Computed values

| Formula | Space group | Functional | Result |
|---|---|---|---|
| orthorhombic CuGaSeS | I2₁2₁2₁, orthorhombic | r²SCAN+rVV10 | net moment 0.00 μB per atom |
| TiNiP | Pnma | r²SCAN | mean Bader basin volume (Ti) 9.6 Å³; mean Bader basin volume (Ni) 11.2 Å³; mean Bader basin volume (P) 16.1 Å³ |